LaPd7Bi2 [I4/mmm] | DFT-r2SCAN | unscreened plasma energy of free electrons: 3.67 eV | least unscreened plasma energy over polarisations: 3.49 eV | lowest plasmon: 10.05 eV | sunlight absorbed by an opaque piece: 44 % | daylight through a 10 nm film: 23 % | width of hyperbolic range: 0.00 eV
HfCu5Al7 [Imm2] | DFT-r2SCAN | unscreened plasma energy of free electrons: 4.30 eV | least unscreened plasma energy over polarisations: 3.51 eV | lowest plasmon: 16.71 eV | sunlight absorbed by an opaque piece: 37 % | daylight through a 10 nm film: 14 % | width of hyperbolic range: 0.00 eV
CaLaAuSi3 [Fmmm] | DFT-r2SCAN | unscreened plasma energy of free electrons: 3.11 eV | least unscreened plasma energy over polarisations: 2.63 eV | lowest plasmon: 13.78 eV | sunlight absorbed by an opaque piece: 53 % | daylight through a 10 nm film: 24 % | width of hyperbolic range: 0.00 eV
Ba2SnBiSb [Pmmn] | r2SCAN+rVV10 | unscreened plasma energy of free electrons: 2.92 eV | least unscreened plasma energy over polarisations: 1.58 eV | lowest plasmon: 10.36 eV | sunlight absorbed by an opaque piece: 54 % | daylight through a 10 nm film: 34 % | width of hyperbolic range: 0.00 eV
Ho3Ni6Al2 [Im-3m] | DFT-r2SCAN | unscreened plasma energy of free electrons: 2.35 eV | lowest plasmon: 14.08 eV | plasmonic quality −ε1/ε2 at 633 nm: 0.38 | sunlight absorbed by an opaque piece: 39 % | daylight through a 10 nm film: 21 % | mean interband ε2 from 800 to 2500 nm: 45
Mg3W2Al18 [Fd-3m] | DFT-r2SCAN | unscreened plasma energy of free electrons: 2.15 eV | lowest plasmon: 16.75 eV | plasmonic quality −ε1/ε2 at 633 nm: 0.16 | sunlight absorbed by an opaque piece: 33 % | daylight through a 10 nm film: 11 % | mean interband ε2 from 800 to 2500 nm: 65
SrCaMgIn [F-43m] | DFT-r2SCAN | unscreened plasma energy of free electrons: 4.34 eV | lowest plasmon: 9.97 eV | plasmonic quality −ε1/ε2 at 633 nm: 0.28 | sunlight absorbed by an opaque piece: 38 % | daylight through a 10 nm film: 26 % | mean interband ε2 from 800 to 2500 nm: 26
PrPtSn [P-62m] | DFT-r2SCAN | unscreened plasma energy of free electrons: 2.45 eV | least unscreened plasma energy over polarisations: 1.95 eV | lowest plasmon: 13.64 eV | sunlight absorbed by an opaque piece: 48 % | daylight through a 10 nm film: 24 % | width of hyperbolic range: 0.00 eV